Computed values

With r2SCAN+rVV10 shifted to the HSE06 gap, we obtain for Na3NdTb2Se6 (C2/m) (remark: 4f levels left out) an E_onset (direct absorption, α = 1/μm) of 3.42 eV, a theoretical blueshift of the absorption onset from the bandgap of 0.86 eV, an E_onset (direct absorption, α = 10/μm) of 3.50 eV, a direct optical absorption coefficient α at λ = 589 nm of 0.00 per μm and an ideal solar cell efficiency η (thickness L = 0.5 μm, direct absorption) of 1.3 %.

With r2SCAN+U shifted to the HSE06 gap, we obtain for NiPtO3 (R-3) an E_onset (direct absorption, α = 1/μm) of 3.61 eV, a theoretical blueshift of the absorption onset from the bandgap of 0.08 eV, an E_onset (direct absorption, α = 10/μm) of 3.80 eV, a direct optical absorption coefficient α at λ = 589 nm of 0.00 per μm and an ideal solar cell efficiency η (thickness L = 0.5 μm, direct absorption) of 0.8 %.

With r2SCAN+U shifted to the HSE06 gap, we obtain for BaLa4Cr4TiO15 (Cmmm) an E_onset (direct absorption, α = 1/μm) of 3.48 eV, a theoretical blueshift of the absorption onset from the bandgap of 0.19 eV, an E_onset (direct absorption, α = 10/μm) of 3.95 eV, a direct optical absorption coefficient α at λ = 589 nm of 0.00 per μm and an ideal solar cell efficiency η (thickness L = 0.5 μm, direct absorption) of 1.6 %.

Calculations on YbP2N4 (Cc) with r2SCAN shifted to the HSE06 gap yield an E_onset (direct absorption, α = 1/μm) of 3.03 eV, a theoretical blueshift of the absorption onset from the bandgap of 0.10 eV, an E_onset (direct absorption, α = 10/μm) of 3.20 eV, a direct optical absorption coefficient α at λ = 589 nm of 0.00 per μm and an ideal solar cell efficiency η (thickness L = 0.5 μm, direct absorption) of 4.3 %.

Calculations on RbBiF4 (Pmmn) with r2SCAN shifted to the HSE06 gap with spin–orbit coupling yield an E_onset (direct absorption, α = 1/μm) of 5.85 eV, a theoretical blueshift of the absorption onset from the bandgap of 0.12 eV, an E_onset (direct absorption, α = 10/μm) of 5.85 eV, a direct optical absorption coefficient α at λ = 589 nm of 0.00 per μm and an ideal solar cell efficiency η (thickness L = 0.5 μm, direct absorption) of 0.0 %.

With r2SCAN shifted to the HSE06 gap with spin–orbit coupling, we obtain for K2TlBiF6 (R3) an E_onset (direct absorption, α = 1/μm) of 4.90 eV, a theoretical blueshift of the absorption onset from the bandgap of 0.22 eV, an E_onset (direct absorption, α = 10/μm) of 5.07 eV, a direct optical absorption coefficient α at λ = 589 nm of 0.00 per μm and an ideal solar cell efficiency η (thickness L = 0.5 μm, direct absorption) of 0.0 %.

With r2SCAN+U shifted to the HSE06 gap, we obtain for CaCr2(P2O7)2 (P1) an E_onset (direct absorption, α = 1/μm) of 4.82 eV, a theoretical blueshift of the absorption onset from the bandgap of 0.40 eV, an E_onset (direct absorption, α = 10/μm) of 5.96 eV, a direct optical absorption coefficient α at λ = 589 nm of 0.00 per μm and an ideal solar cell efficiency η (thickness L = 0.5 μm, direct absorption) of 0.0 %.

Calculations on K2ZnCl2F2 (I4/mmm) with r2SCAN shifted to the HSE06 gap yield an E_onset (direct absorption, α = 1/μm) of 6.20 eV, a theoretical blueshift of the absorption onset from the bandgap of 0.16 eV, an E_onset (direct absorption, α = 10/μm) of 7.06 eV, a direct optical absorption coefficient α at λ = 589 nm of 0.00 per μm and an ideal solar cell efficiency η (thickness L = 0.5 μm, direct absorption) of 0.0 %.

Calculations on CsNaZn3O4 (Cm) with r2SCAN shifted to the HSE06 gap yield an E_onset (direct absorption, α = 1/μm) of 3.17 eV, a theoretical blueshift of the absorption onset from the bandgap of 0.03 eV, an E_onset (direct absorption, α = 10/μm) of 4.16 eV, a direct optical absorption coefficient α at λ = 589 nm of 0.00 per μm and an ideal solar cell efficiency η (thickness L = 0.5 μm, direct absorption) of 3.0 %.

Calculations on C11H13CuNO6 (P21) with r2SCAN+rVV10 shifted to the HSE06 gap yield an E_onset (direct absorption, α = 1/μm) of 3.71 eV, a theoretical blueshift of the absorption onset from the bandgap of 0.10 eV, an E_onset (direct absorption, α = 10/μm) of 5.72 eV, a direct optical absorption coefficient α at λ = 589 nm of 0.00 per μm and an ideal solar cell efficiency η (thickness L = 0.5 μm, direct absorption) of 0.3 %.

With r2SCAN+rVV10 shifted to the HSE06 gap, we obtain for GdSbI6 (C2) an E_onset (direct absorption, α = 1/μm) of 3.21 eV, a theoretical blueshift of the absorption onset from the bandgap of 0.21 eV, an E_onset (direct absorption, α = 10/μm) of 3.60 eV, a direct optical absorption coefficient α at λ = 589 nm of 0.00 per μm and an ideal solar cell efficiency η (thickness L = 0.5 μm, direct absorption) of 2.6 %.

Calculations on C18H10Cl2N2O (P-1) with r2SCAN+rVV10 shifted to the HSE06 gap yield an E_onset (direct absorption, α = 1/μm) of 3.93 eV, a theoretical blueshift of the absorption onset from the bandgap of 0.04 eV, an E_onset (direct absorption, α = 10/μm) of 4.14 eV, a direct optical absorption coefficient α at λ = 589 nm of 0.00 per μm and an ideal solar cell efficiency η (thickness L = 0.5 μm, direct absorption) of 0.1 %.